| Compound | Symmetry | Theory | Lanthanum 5d density of states at the Fermi energy per eV per lanthanum atom | Lanthanum 4f density of states at the Fermi energy per eV per lanthanum atom | Palladium 4d density of states at the Fermi energy per eV per palladium atom | tin 5s density of states at the Fermi energy per eV per tin atom | tin 5p density of states at the Fermi energy per eV per tin atom | Boron 2p density of states at the Fermi energy per eV per boron atom |
|---|---|---|---|---|---|---|---|---|
| BLa$_{2}$Pd$_{6}$Sn | #166 | DFT-r2SCAN | 0.86 | 0.087 | 0.37 | 0.018 | 1.42 | 0.41 |